Calculated properties

[PET-MAD-S 1.6+D3(BJ) (machine-learned potential)] tetragonal F₆Fr₃La (I4/m, no. 87): atomic volume = 26.8 Å³ per atom
[r2SCAN+D4] tetragonal Nb₅S₂ (I4/mmm, no. 139): atomic volume = 17.2 Å³ per atom
[DFT (PBEsol)] Na2OsZnC6N6 (Fm-3m): atomic volume = 18.3 Å³ per atom
[r2SCAN meta-GGA] tetragonal BPdRh₂Y (P4/mmm, no. 123): atomic volume = 14.8 Å³ per atom